{"compound": "InPtPd₄Ge", "space_group": "P4/mmm", "method": "r²SCAN", "remark": "metallic, and in good metals electrons carry most of the heat", "bulk/shear modulus ratio": 2.93, "speed of longitudinal sound waves [km s⁻¹]": 4.56, "sound velocity vT (shear mode) [km s⁻¹]": 2.21, "average acoustic velocity [km s⁻¹]": 2.48, "characteristic Debye temperature Θ [K]": 292, "κ_min [W m⁻¹ K⁻¹]": 0.78}
{"compound": "Ga₃Co₃V₂", "space_group": "Immm", "method": "r²SCAN", "remark": "metallic, and in good metals electrons carry most of the heat", "bulk/shear modulus ratio": 1.67, "speed of longitudinal sound waves [km s⁻¹]": 5.91, "sound velocity vT (shear mode) [km s⁻¹]": 3.41, "average acoustic velocity [km s⁻¹]": 3.79, "characteristic Debye temperature Θ [K]": 491, "κ_min [W m⁻¹ K⁻¹]": 1.3}
{"compound": "antifluorite Ca₂Ge", "method": "r²SCAN", "bulk/shear modulus ratio": 1.41, "speed of longitudinal sound waves [km s⁻¹]": 5.19, "sound velocity vT (shear mode) [km s⁻¹]": 3.13, "average acoustic velocity [km s⁻¹]": 3.46, "characteristic Debye temperature Θ [K]": 329, "κ_min [W m⁻¹ K⁻¹]": 0.65}
{"compound": "PdRhTi₂", "space_group": "P4/mmm", "method": "r²SCAN", "remark": "metallic, and in good metals electrons carry most of the heat", "bulk/shear modulus ratio": 2.82, "speed of longitudinal sound waves [km s⁻¹]": 5.64, "sound velocity vT (shear mode) [km s⁻¹]": 2.77, "average acoustic velocity [km s⁻¹]": 3.11, "characteristic Debye temperature Θ [K]": 374, "κ_min [W m⁻¹ K⁻¹]": 1.0}
{"compound": "Rh₄RuTa₅", "space_group": "P4/mmm", "method": "r²SCAN", "remark": "metallic, and in good metals electrons carry most of the heat", "bulk/shear modulus ratio": 3.34, "speed of longitudinal sound waves [km s⁻¹]": 4.90, "sound velocity vT (shear mode) [km s⁻¹]": 2.26, "average acoustic velocity [km s⁻¹]": 2.55, "characteristic Debye temperature Θ [K]": 303, "κ_min [W m⁻¹ K⁻¹]": 0.84}
{"compound": "Zr₆NS", "space_group": "R32", "method": "r²SCAN", "remark": "metallic, and in good metals electrons carry most of the heat", "bulk/shear modulus ratio": 2.55, "speed of longitudinal sound waves [km s⁻¹]": 5.56, "sound velocity vT (shear mode) [km s⁻¹]": 2.82, "average acoustic velocity [km s⁻¹]": 3.17, "characteristic Debye temperature Θ [K]": 347, "κ_min [W m⁻¹ K⁻¹]": 0.84}
{"compound": "Li2HfO3", "space_group": "C2/c", "method": "r²SCAN", "bulk/shear modulus ratio": 1.65, "speed of longitudinal sound waves [km s⁻¹]": 5.56, "sound velocity vT (shear mode) [km s⁻¹]": 3.22, "average acoustic velocity [km s⁻¹]": 3.57, "characteristic Debye temperature Θ [K]": 495, "κ_min [W m⁻¹ K⁻¹]": 1.4}
{"compound": "Mg₃Sr₂H₁₀", "space_group": "C2/m", "method": "r²SCAN", "bulk/shear modulus ratio": 1.49, "speed of longitudinal sound waves [km s⁻¹]": 5.83, "sound velocity vT (shear mode) [km s⁻¹]": 3.47, "average acoustic velocity [km s⁻¹]": 3.84, "characteristic Debye temperature Θ [K]": 508, "κ_min [W m⁻¹ K⁻¹]": 1.4}